ferroelectric orthorhombic ZrO2(100) on cubic RuGe(100) was studied in r2SCAN+rVV10, where its work of separation equals 1.44 J/m², its shortest distance across equals 1.93 Å and its interface dipole equals -0.06 eV.
Cr2MnPbO8 (C2/m) was studied in r2SCAN+U, where its hole mass (along b) equals 9.4 m_e, its hole mass (at 7° from the normal to the ab plane) equals 11 m_e and its hole mass (at 7° from a) equals 39 m_e.
Sb on the P site in ordered Ca3SbAs0.5P0.5 (P2_1/c) (in the growth that favours it most) was studied in r2SCAN+rVV10 with HSE06 band edges, where its formation energy with Fermi level at valence band top (charge +2) equals 0.71 eV, its formation energy with Fermi level at valence band top (charge +1) equals 0.62 eV and its formation energy with Fermi level at valence band top (charge 0) equals 0.82 eV.
Substitutional Sb on the Se site in BaAsSe3 (P2_1/c) (site 4e at 0.36 0.5 0.27) was studied in r2SCAN+rVV10 with HSE06 band edges (remark: further charges may be stable), where its emission width at 300 K (hole capture at charge -1) equals 0.28 eV.
Within r2SCAN+U, FeMg30CuO32 (P4/mmm) is found to have a gap slope with pressure of -1.4 meV/GPa, a calculated gap slope with log volume of 0.23 eV, a log moment slope with log volume of 0.02 and a hydrostatic bulk modulus of 167 GPa.
Within DFT-r2SCAN, the (11-20) face of Zn3RuSc2 (P6_3/mmc) is found to have a work function of 3.96 eV.
Within DFT-r2SCAN, RbCdIrBr4Cl2 (C2) is found to have a lowest optical phonon at the zone centre (negative if imaginary) of 36.66 cm⁻¹, a mean electronic relative permittivity of 3.268 and a long-wavelength refractive index (mean over directions) of 1.808.
The (11-20) face of CuLiNaF6 (P312) (7.5 Å film) was studied in DFT-r2SCAN, where its magnetic moment equals 0.19 μB/atom.
Within DFT-r2SCAN, Al2CuAu6 (C2/m) is found to have a calculated band gap of 0.00 eV.
Within r2SCAN0, Na2BeGeO4 (I-4) is found to have a calculated band gap of 7.07 eV.
C5H3I2N (Fmm2) (at 3 GPa) was studied in PBEsol0, where its calculated band gap equals 4.34 eV.
TaHfBaRbO6 (Cmcm) was studied in DFT-r2SCAN, where its mean surface energy of the equilibrium shape equals 0.37 J/m², its share of the equilibrium shape on its main form of face equals 73 %, its flatness of the equilibrium shape equals 4.95, its elongation of the equilibrium shape equals 1.06, its sphericity of the equilibrium shape equals 0.60 and its formation energy of a 5 nm particle equals -3.157 eV per atom.
zinc-blende ZnTe(110) on tetragonal CdZnTe2(100) [zincblende (110)], fit 4 was studied in r2SCAN+rVV10, where its work of separation equals 0.20 J/m², its shortest distance across equals 2.69 Å and its interface dipole equals -0.22 eV.
TaRb3Cl2F6 (C2/m) was studied in DFT-HSE06, where its calculated band gap equals 4.96 eV.
Within DFT-r2SCAN, CdAu2SiTe4 (I-42m) (on the lattice of Au2ZnSiTe4) (remark: without LO-TO splitting) is found to have a highest zone-center phonon of 356 cm-1.
BiGeTe3 (P-31m) was studied in DFT-r2SCAN, where its bulk modulus equals 16 GPa.
Within DFT-r2SCAN, GaAg3Ca2 (Cm) (remark: metallic, and in good metals electrons carry most of the heat) is found to have an electronic thermal conductivity by Wiedemann Franz at 300 K of 22 W/(m K), a bulk over shear modulus of 3.07, a longitudinal sound speed of 3.71 km/s, a transverse sound speed of 1.77 km/s, a mean sound speed of 1.99 km/s, a Debye temperature of 210 K and a minimum lattice thermal conductivity of 0.51 W/(m K).
Within DFT-r2SCAN, AlGaPtRh (P4mm) is found to have an electrons per atom (filled shells, Ga 4p) of 2.1, a band centre from the Fermi level (filled shells, Ga 4p) of -5.13 eV, an electrons per atom (filled shells, Al 3p) of 2.1 and a band centre from the Fermi level (filled shells, Al 3p) of -5.14 eV.
Within r2SCAN+U, CrFeY2O6 (P2_1/c) is found to have a site moments (Fe) of 3.97 μB and a site moments (Cr) of -2.33 μB.
Within r2SCAN+rVV10 with HSE06 band edges, Cu(001) on Sc2Si2O7(110) (thortveitite structure) is found to have an electron barrier of 1.82 eV.
Within r2SCAN with HSE06 band edges, interstitial H in Zr7Cu4S16 (R3m) (in the growth that favours it most) is found to have a formation energy with Fermi level at valence band top (charge +1) of -0.07 eV, a formation energy with Fermi level at valence band top (charge 0) of 1.01 eV and a formation energy with Fermi level at valence band top (charge -1) of 2.69 eV.
Within DFT-r2SCAN, GaVSi2 (Immm) is found to have a density of 5.38 g/cm³, an energy above competing phases of 391 meV/atom, a cohesive energy of 4.17 eV/atom and a states at Fermi level of 0.50 per eV per atom.
When La2SiO4Se (Pbcm) is measured, the density is 5.813 g/cm³ (orthorhombic, single crystal, 111 K, calculated from X-ray cell). Within DFT-r2SCAN, La2SiO4Se (Pbcm) is found to have a density of 5.74 g/cm³, an energy above competing phases of -28 meV/atom and a cohesive energy of 6.64 eV/atom.
Within G0W0 from HSE06, AlZn2AgTe4 (I-42m) is found to have an excess of the least direct gap over the band gap by G0W0 from HSE06 of 0.00 eV.
Within r2SCAN + SOC, AgBaAsTe3 (P2_1/m) is found to have a r2SCAN gap with the coupling of 0.25 eV.
Within MACE-MPA-0+D3(BJ) (machine-learned potential), Sn2LaKO6 (Imm2) (remark: without LO-TO splitting) is found to have a highest zone-center phonon of 722 cm-1.
Mg3Si2O5Cl4 (P31m) was studied in r2SCAN+U+rVV10, where its volume equals 14.9 Å³/atom.
Within DFT-r2SCAN, GaCr2Mo (Ama2) is found to have an electrons per atom (filled shells, Mo 4d) of 5.4, a band centre from the Fermi level (filled shells, Mo 4d) of -2.51 eV, an electrons per atom (filled shells, Cr 3d) of 5.1, a band centre from the Fermi level (filled shells, Cr 3d) of -2.13 eV, an electrons per atom (filled shells, Ga 4s) of 1.1 and a band centre from the Fermi level (filled shells, Ga 4s) of -7.61 eV.
Within r2SCAN + SOC, MgBe2P2 (P-3m1) (remark: The undoped crystal's own electrons and holes change the coefficient by 10 μV/K or more up to 10¹⁸ per cm³ at 900 K, and the second set's often at heavier doping and lower temperature too. Those values hang on the gap, and on giving electrons and holes the same relaxation time. r2SCAN usually makes a gap too narrow. HSE06 gives these bands a gap of 1.26 eV) is found to have a undoped conductivity over relaxation time (600 K) of 0.00020 ×10¹⁸ per Ω m s and a undoped conductivity over relaxation time (900 K) of 0.012 ×10¹⁸ per Ω m s.
TaTlSe3 (Pnma) was studied in r2SCAN shifted to the HSE06 gap + SOC, where its refractive index at long wavelengths equals 3.80, its electronic permittivity equals 14.4, its refractive index at 589 nm equals 3.65, its birefringence at long wavelengths equals 1.029, its birefringence at 589 nm equals 1.072 and its onset of direct absorption at 1 per μm equals 0.72 eV.
Fe7ScZr (Cm) was studied in DFT-PBEsol, where its volume equals 12.9 Å³/atom.
FeP2O7 (P-1) was studied in r2SCAN+U (remark: Some of its fitted couplings may be false, so none of these values can be relied on), where its Curie Weiss temperature equals -60 K.